Computed values

formula  space group  theory  result
B2 TiZn  Pm-3m  DFT-PBEsol  unit cell volume 29.82 Å³; number of formula units Z 1; volume per atom 14.91 Å³
Y3CuGa2Al3  P-62m  DFT-PBEsol  volume of the conventional unit cell (Z = 1) 173.5 Å³; volume per atom 19.28 Å³